DFT results

Task: estimate the DFT-r2SCAN result for NaRuF6 (R-3, no. 148).
Answer: total spin moment 0.00 μB per formula unit

Q: What does r2SCAN+U give for KTl2MoF6 (Fm-3m, no. 225)?
A: The total spin moment is 3.0 μB per formula unit.

Q: What does DFT-r2SCAN give for ZnMo6Se8 (R-3, no. 148)?
A: The total spin moment is 0.00 μB per formula unit.

Task: estimate the DFT-HSE06 result for Bi4Cu4W7O29(SeO3) (P1) (remark: the magnetic order is undecided).
Answer: total spin moment 2.00 μB per formula unit

Q: What does rMS-RPBEl give for TaCrP (P-62m, no. 189)?
A: The total spin moment is 0.00 μB per formula unit.

Q: What does DFT-r2SCAN give for CuAlSi2P4 (I-42m, no. 121)?
A: The total spin moment is 0.00 μB per formula unit.

Q: What does DFT-HSE06 give for LuScN2 (R-3m)?
A: The total spin moment is 0.00 μB per formula unit.

Task: estimate the r2SCAN+rVV10 result for MnInAlSe4 (I-4, no. 82).
Answer: total spin moment 0.00 μB per formula unit